Ga2Al2SbAs3 (Fmm2) was studied in r²SCAN+rVV10, where its mean mass of the heavier carrier equals 0.41 mₑ.
BaZn2P2 (P-3m1) was studied in r²SCAN, where its mean mass of the heavier carrier equals 0.45 mₑ.
RuAsP (P2/m) was studied in r²SCAN, where its mean mass of the heavier carrier equals 0.72 mₑ.